First-principles data

[DFT-HSE06] FeS2Tl in C2/m: calculated minimum direct band gap = 2.39 eV
[DFT-PBEsol] N4Nb2TaZr in P4mm: calculated bandgap energy = 0.00 eV
[r2SCAN+U+rVV10] F6HgMnNa in P21: theoretical density = 5.65 g/cm3, signed distance to the hull of all other phases (positive above) = 46 meV atom⁻¹
[DFT-r2SCAN] CaEu3Sb3Te in Pm-3m: net magnetization = 0.00 Bohr magnetons per atom
[rev-vdW-DF2] AlHSiSr in P3m1: average electron effective mass = 0.26 m_e
[DFT-PBE] Mo3Nb in Cmmm: wavenumber of the lowest-lying optical phonon at the Brillouin zone centre (negative if imaginary) = 106.2 cm⁻¹
[PBE+D3(BJ)] Mo3S6Se2Ta in Pm, +2% biaxial strain in the (001) plane, other dimensions held: average nearest-neighbor distance ⟨dNN⟩ = 2.446 angstrom, min. Ta–1NN distance = 2.445 angstrom, longest Ta bond length in the first coordination shell = 2.578 angstrom
[DFT-r2SCAN] Al5InN6 in Cm, neutral Al vacancy (VAl) (site 3 of 5), 24-atom cell: largest local magnetic moment (spin contribution) = 0.517 μ_B